Calculated properties

| Crystal | Space group | Case | Theory | Remark | Result |
|---|---|---|---|---|---|
| Fe3Sn2 | R-3m | at 4.5 gigapascals | PBEsol+DMFT | - | electronic specific-heat coefficient γ 105.85 mJ/(mol K²) |
| La5Ni2As | P2_1/c | - | PET-MAD, harmonic, at constant volume, on a structure that the potential relaxed and DFT didn't | - | constant-volume heat capacity CV at 298 K (MLIP, harmonic approximation) 196.0 J/(mol K) |
| Fe6BSi2 | P-62m | - | PBEsol+DMFT | - | electronic specific-heat coefficient γ 221.04 mJ/(mol K²) |
| Na2PuZr2Te6 | C2/m | - | r2SCAN+rVV10 | - | E_above_hull 31 meV atom⁻¹; cohesive energy 4.16 eV atom⁻¹; density of states at the Fermi energy 0.43 per eV per atom; bare electronic specific heat coefficient γ 11.1 mJ/(mol K²); calculated density 5.94 g/cm³; heat of formation with spin-orbit effects included -1.150 eV atom⁻¹ |
| orthorhombic perovskite CaRuO3 | - | - | r2SCAN, harmonic | - | entropy of lattice vibrations at 298 K at the r2SCAN level 95.5 J/(mol K); highest Γ-point phonon frequency without LO-TO splitting (r2SCAN) 616 cm^-1; largest-magnitude imaginary frequency in the r2SCAN phonon spectrum (shown as negative, 0 if none) 0 cm^-1; minimum optical phonon frequency at q = 0 (r2SCAN, imaginary given as negative) 114 cm^-1; centre of gravity of the r²SCAN vibrational density of states 328 cm^-1; ZPVE (r²SCAN) 61.1 meV atom⁻¹ |
| non-crystalline W12.6Pb6.9Te11.9O68.6 | - | - | r2SCAN+rVV10 | a learned potential made the glass | phonon entropy at 300 K 3.03 k_B per atom; zero-point vibrational energy (ZPVE) 65.0 meV atom⁻¹ |
| IrCo5 | P-62m | - | PBEsol+DMFT | - | electronic specific-heat coefficient γ 66.66 mJ/(mol K²) |
| YScMgAg | F-43m | - | DFT-r2SCAN | - | E_above_hull 92 meV atom⁻¹; cohesive energy 3.30 eV atom⁻¹; density of states at the Fermi energy 0.90 per eV per atom; bare electronic specific heat coefficient γ 8.48 mJ/(mol K²); calculated density 4.70 g/cm³ |
| K2NpHfS4 | P2/m | - | DFT-r2SCAN | - | E_above_hull 51 meV atom⁻¹; cohesive energy 4.83 eV atom⁻¹; density of states at the Fermi energy 0.34 per eV per atom; bare electronic specific heat coefficient γ 6.40 mJ/(mol K²); calculated density 5.25 g/cm³; heat of formation with spin-orbit effects included -1.758 eV atom⁻¹ |
| Sc3GaN4 | Pmmm | - | DFT-r2SCAN | - | frequency of the lowest Γ-point optical mode (negative values denote imaginary frequencies) 86.78 cm^-1; linear CTE α_avg (300 K) 9.835 ppm/K; mode-averaged Grüneisen parameter at T = 300 K 2.192; constant-pressure heat capacity (Cp) at 300 K 156.08 J/(mol K); S(298.15 K) 138.24 J/(mol K) |
| YAgTe2 | P-421m | - | r2SCAN+rVV10 | - | vibrational contribution to the entropy at 50 K 37.2 J/(mol K); vibrational contribution to the entropy at 100 K 85.2 J/(mol K); vibrational contribution to the entropy at 200 K 147.6 J/(mol K); vibrational contribution to the entropy at 298 K 186.0 J/(mol K); vibrational contribution to the entropy at 600 K 254.8 J/(mol K); vibrational contribution to the entropy at 1000 K 305.6 J/(mol K) |
| CrMn2Ru5 | Cm | - | DFT-r2SCAN | - | E_above_hull 77 meV atom⁻¹; cohesive energy 5.18 eV atom⁻¹; density of states at the Fermi energy 0.90 per eV per atom; bare electronic specific heat coefficient γ 17.04 mJ/(mol K²); calculated density 10.32 g/cm³ |